DFT results

| Compound | Space group | Method | Energy of formation [eV/atom] |
|---|---|---|---|
| rhombohedral ordered SnSe0.8Te0.2 | No. 166 | DFT-HSE06 | -0.37 |
| monoclinic Ca3P4O13 | No. 15 | DFT-r2SCAN | -2.85 |